NiAs-type barium monoxide, cell parameters taken from RaO by r²SCAN → absorption edge at α = 10 μm⁻¹ 4.026 eV, reflectivity at 589 nm 13.01 %, real part of the complex refractive index at 589 nm 2.129, optical extinction coefficient at a wavelength of 589 nm 0.000, real part of the complex refractive index at 193 nm 2.117, optical extinction coefficient at a wavelength of 193 nm 1.392 [experiment: unstrained BaO (Fm-3m): refractive index 1.98 (at 589.3 nm, 293 K)]
Ga2GeO5 (space group Cmcm) by HSE06 → absorption edge at α = 10 μm⁻¹ 5.775 eV, reflectivity at 589 nm 8.668 %, real part of the complex refractive index at 589 nm 1.835, optical extinction coefficient at a wavelength of 589 nm 0.000, real part of the complex refractive index at 193 nm 2.111, optical extinction coefficient at a wavelength of 193 nm 0.233
Cd2TiO4 (space group P4322) by HSE06 → absorption edge at α = 10 μm⁻¹ 4.215 eV, reflectivity at 589 nm 13.84 %, real part of the complex refractive index at 589 nm 2.185, optical extinction coefficient at a wavelength of 589 nm 0.000, real part of the complex refractive index at 193 nm 1.944, optical extinction coefficient at a wavelength of 193 nm 1.084
cubic perovskite lanthanum indate by PBEsol+D3 → absorption edge at α = 10 μm⁻¹ 3.409 eV, reflectivity at 589 nm 18.69 %, real part of the complex refractive index at 589 nm 2.523, optical extinction coefficient at a wavelength of 589 nm 0.008, real part of the complex refractive index at 193 nm 2.150, optical extinction coefficient at a wavelength of 193 nm 1.376
AgHSe (space group Cc) by HSE06 → absorption edge at α = 10 μm⁻¹ 2.898 eV, reflectivity at 589 nm 23.64 %, real part of the complex refractive index at 589 nm 2.871, optical extinction coefficient at a wavelength of 589 nm 0.235, real part of the complex refractive index at 193 nm 2.190, optical extinction coefficient at a wavelength of 193 nm 1.268
RuO4 (ruthenium(VIII) oxide) (space group C2/c), +1.5% [100] uniaxial strain by HSE06+D3(BJ) → absorption edge at α = 10 μm⁻¹ 3.685 eV, reflectivity at 589 nm 18.04 %, real part of the complex refractive index at 589 nm 2.477, optical extinction coefficient at a wavelength of 589 nm 0.000, real part of the complex refractive index at 193 nm 2.824, optical extinction coefficient at a wavelength of 193 nm 1.340
K2Cs2SSe (space group P4mm) by HSE06 → absorption edge at α = 10 μm⁻¹ 3.831 eV, reflectivity at 589 nm 10.92 %, real part of the complex refractive index at 589 nm 1.987, optical extinction coefficient at a wavelength of 589 nm 0.000, real part of the complex refractive index at 193 nm 1.700, optical extinction coefficient at a wavelength of 193 nm 1.083
HfGeO4 (hafnium germanate) (space group C2/m) by r²SCAN → absorption edge at α = 10 μm⁻¹ 5.404 eV, reflectivity at 589 nm 10.31 %, real part of the complex refractive index at 589 nm 1.946, optical extinction coefficient at a wavelength of 589 nm 0.000, real part of the complex refractive index at 193 nm 2.506, optical extinction coefficient at a wavelength of 193 nm 0.418